DFT results

Within r2SCAN meta-GGA, monoclinic YCu₃O₆ in P2₁/c is found to have a unit-cell volume of 431.2 Å³, a number of formula units Z of 4 and a volume per atom of 10.78 Å³.
Within r²SCAN+rVV10, monoclinic RbAgHfTe₃ in P2₁/m is found to have a unit-cell volume of 381.2 Å³, a number of atoms in the cell of 12 and a volume per atom of 31.77 Å³.